compound & space group & case & theory & result \\
\hline
TlCrP$_{2}$O$_{7}$ & P2$_{1}$/c & 300 K & r2SCAN+U & lattice thermal conductivity 1.5 W/(m K); isotopically pure lattice thermal conductivity 1.5 W/(m K); lattice thermal conductivity in 100 nm grains 1.3 W/(m K); lattice thermal diffusivity 0.71 mm²/s; isochoric heat capacity 2.05 MJ/(m³ K); heat capacity weighted anharmonic linewidth percent of frequency 2.7 \\
Cd$_{2}$ThS$_{4}$ & Cmmm & same cell size and shape as Ca$_{2}$ThS$_{4}$ & r2SCAN meta-GGA & lowest optical phonon at the zone centre (negative if imaginary) -115.3 cm⁻¹ \\